Simulation summary

Sc3ZrN4 in Cmmm by r²SCAN → T_c (μ* = 0.10) 0.13 K, T_c (μ* = 0.16) 0.00 K
Ti3Ni4Zn in R-3m by r²SCAN → T_c (μ* = 0.10) 6.3 K, T_c (μ* = 0.16) 3.9 K